{"formula": "NiPdAu7", "sg": "P-31m", "xc": "r2SCAN", "conventional cell volume (Z = 2) [Å³]": 297.6}
{"formula": "monoclinic RbKCuP", "sg": "No. 11", "xc": "HSE06", "conventional cell volume (Z = 2) [Å³]": 225.2, "volume per atom [Å³]": 28.15}
{"formula": "monoclinic TiNbWN₃", "sg": "No. 8", "xc": "r2SCAN", "conventional cell volume (Z = 2) [Å³]": 122.1}
{"formula": "tetragonal TiAuGa₂", "sg": "No. 123", "xc": "HSE06", "conventional cell volume [Å³]": 63.72, "number of formula units Z": 1}
{"formula": "monoclinic Mg₂PbSnTe₄", "sg": "No. 10", "xc": "PBEsol", "conventional cell volume (8 atoms) [Å³]": 233.3}
{"formula": "CaZnSe2", "sg": "P-4m2", "xc": "r2SCAN+rVV10", "conventional cell volume (Z = 1) [Å³]": 112.4}
{"formula": "green phase Er211", "xc": "PBEsol", "conventional cell volume [Å³]": 470.5, "number of atoms in the cell": 36, "volume per atom [Å³]": 13.07}
{"formula": "hexagonal Zr₂Rh₂GaAl", "sg": "No. 187", "xc": "PBEsol", "conventional cell volume [Å³]": 96.98, "number of atoms in the cell": 6}
{"formula": "monoclinic HgIn₄Te₃", "sg": "No. 11", "xc": "r2SCAN+rVV10", "conventional cell volume (Z = 2) [Å³]": 458.9}
{"formula": "tetragonal CrNiAg₂", "sg": "No. 139", "xc": "r2SCAN", "conventional cell volume [Å³]": 240.6, "number of formula units Z": 4, "volume per atom [Å³]": 15.04}
{"formula": "tetragonal Pb₂RuTaO₆", "sg": "No. 123", "xc": "r2SCAN", "conventional cell volume (10 atoms) [Å³]": 129.7}
{"formula": "tetragonal Ge₂SbO₆", "sg": "No. 136", "xc": "r2SCAN", "conventional cell volume [Å³]": 193.3, "number of atoms in the cell": 18, "volume per atom [Å³]": 10.74}
{"formula": "delta-tungsten mononitride", "xc": "PBE", "conventional cell volume (2 atoms) [Å³]": 20.73}
{"formula": "cubic BaSrLuAsO₆", "sg": "No. 216", "xc": "PBEsol", "conventional cell volume (Z = 4) [Å³]": 520.4}
{"formula": "RuPtAgAl", "sg": "F-43m", "xc": "PBEsol", "conventional cell volume [Å³]": 233.5, "number of atoms in the cell": 16}
{"formula": "In2GaP3", "sg": "P3m1", "xc": "PBEsol", "conventional cell volume (Z = 2) [Å³]": 283.4, "volume per atom [Å³]": 23.61}